First-principles data

Q: What does PBEsol+DMFT give for YTiIr2 (P4/mmm)?
A: The electronic specific-heat coefficient γ is 10.032 mJ/(mol K²).

Task: estimate the PBEsol, harmonic, at constant volume result for WIr (P2/m).
Answer: harmonic C_v(298 K) from PBEsol 47.6 J/(mol K)